First-principles data

Ru6Cu3Sb8 (space group #164) by DFT (r2SCAN) => D(E_F) 0.47 per eV per atom
PtZn2Ga8 (space group #12) by DFT (r2SCAN) => D(E_F) 0.28 per eV per atom